Calculated properties

Ca2ZnO3 (No. 62); rigid-ion Morse (force field); unit cell volume (24 atoms): 298.9 Å³; volume per atom: 12.45 Å³
Rb3NbSeSTe2 (No. 8); optB88-vdW; unit cell volume: 622.4 Å³; number of atoms in the cell: 16
PdCu7Zn4 (No. 2); r2SCAN; unit cell volume (12 atoms): 149.4 Å³
Ir4Pt (No. 87); LDA; unit cell volume: 140.3 Å³; number of formula units Z: 2
double perovskite Ba2MgWO6 (Fm-3m); revPBE+D3; unit cell volume (40 atoms): 535.6 Å³
Mg2ZrPt3 (No. 123); HSE06; unit cell volume (Z = 1): 97.80 Å³; volume per atom: 16.30 Å³
Bi2In4S9 (No. 11); HSE06+D3; unit cell volume (30 atoms): 672.0 Å³
SnGeSi8 (No. 44); r2SCAN; unit cell volume: 432.4 Å³; number of formula units Z: 2; volume per atom: 21.62 Å³
TiRhAg2 (No. 139); OFR2; unit cell volume: 122.8 Å³; number of formula units Z: 2
KCaI3 (No. 63); r²SCAN+rVV10; unit cell volume: 786.6 Å³; number of formula units Z: 4
IrPd2NiGe2 (P-4m2); SevenNet-0 (machine-learned potential); unit cell volume (Z = 1): 89.54 Å³
BaZrN2 (No. 129); r²SCAN+rVV10; unit cell volume (8 atoms): 144.6 Å³; volume per atom: 18.08 Å³
Ni2Ga2Sn (No. 164); HSE06; unit cell volume: 76.05 Å³; number of atoms in the cell: 5
BaSrCa2As2O (No. 107); r2SCAN; unit cell volume (Z = 2): 361.6 Å³
corundum-type Ti2O3; r²SCANh; unit cell volume (hexagonal axes): 312.0 Å³; number of atoms in the cell: 30; volume per atom: 10.40 Å³
NbMo2C2 (No. 166); r2SCAN; unit cell volume (hexagonal axes): 180.0 Å³; number of formula units Z: 3; volume per atom: 12.00 Å³
VTe2 (No. 164); PBE; unit cell volume (3 atoms): 82.50 Å³
BaSr3Cu12O16 (No. 71); HSE06; unit cell volume: 885.8 Å³; number of formula units Z: 2; volume per atom: 13.84 Å³
ordered ZnSe0.25Te0.75 (No. 160); HISS; unit cell volume (hexagonal axes): 648.5 Å³; number of atoms in the cell: 24; volume per atom: 27.02 Å³
AlNbO4 (No. 216); PBEsol; unit cell volume: 568.0 Å³; number of formula units Z: 4; volume per atom: 23.67 Å³
Ti3NbCo (C2/m); r2SCAN; unit cell volume (Z = 4): 315.4 Å³
Pd10AlGaAs2 (No. 139); BEEF-vdW; unit cell volume: 451.2 Å³; number of formula units Z: 2; volume per atom: 16.12 Å³
UPdBi2 (No. 129); PET-OMat-S (machine-learned potential); unit cell volume (Z = 2): 202.4 Å³
Ga2AlSb3 (No. 119); AM05; unit cell volume: 348.3 Å³; number of atoms in the cell: 12
Ti2FeIr2PdAl2 (No. 115); PBEsol; unit cell volume: 109.7 Å³; number of formula units Z: 1; volume per atom: 13.71 Å³
MgFeF4 (No. 65); PBE; unit cell volume (Z = 2): 145.8 Å³
MgSc2O (No. 166); HSE12s; unit cell volume (hexagonal axes, 12 atoms): 205.7 Å³; volume per atom: 17.15 Å³
ZnP2N4 (No. 148); r2SCAN; unit cell volume (hexagonal axes): 1331 Å³; number of formula units Z: 18; volume per atom: 10.56 Å³
Pb3STeSe (No. 5); PBEsol; unit cell volume: 348.5 Å³; number of formula units Z: 2
nine-layer rhombohedral BaRuO3; r²SCAN+SOC; unit cell volume (hexagonal axes): 617.5 Å³; number of formula units Z: 9
ZrMn6Sn6 (No. 191); CHGNet 0.3.0 (machine-learned potential); unit cell volume: 226.4 Å³; number of atoms in the cell: 13; volume per atom: 17.41 Å³
B2 ScCu (No. 221); r2SCAN; unit cell volume (Z = 1): 33.90 Å³